r2SCAN with HSE06 band edges gives interstitial H in chalcopyrite InGaP2 [I-42d] (in the growth that favours it most) a defect formation energy E^f for a mid-gap Fermi level of 1.91 eV.
r2SCAN meta-GGA predicts that Zn$_3$Ta$_3$C [No. 227] has a small-sphere absorption in water over the 400–700 nm range of 13 μm²/μm³ and a small-sphere absorption in water over the 700–1350 nm range of 4.8 μm²/μm³.
r2SCAN with HSE06 band edges gives a P$_{i}$ center in Ga$_4$AsP$_3$ [No. 215] a full width at half maximum of the emission band at 300 K for hole capture at charge -1 of 0.29 eV.
When ZrO2 (tetragonal, P42/nmc) is measured, the mean surface energy is 0.9 J/m² (nanostructure, surface enthalpy, nanocrystalline samples, area from XRD crystallite size, oxide melt solution calorimetry). r2SCAN meta-GGA gives the (100) surface of ZrO2 [P42/nmc] (ending in half a plane of ZrO2 over ZrO2) a surface energy per unit area of 1.42 J m-2.
r2SCAN meta-GGA gives C40 TaSi$_2$ (21-30) a surface energy per unit area of 2.35 J m-2.
r2SCAN+rVV10 gives SnZnCuAgTe$_4$ [No. 82] a ΔE$_f$ of -0.23 eV per atom.
LAK gives SnMn$_3$ [No. 194] (remark: in its own antiferromagnetic order) a net spin moment of 0.00 Bohr magnetons per atom.
r2SCAN with HSE06 band edges gives an O$_{i}$ center in triclinic Mg$_2$B$_2$O$_5$ a number of unpaired electrons in the +1 charge state of 1, a number of unpaired electrons in the 0 charge state of 0.00, a number of unpaired electrons in the -1 charge state of 1 and a number of unpaired electrons in the -2 charge state of 0.00.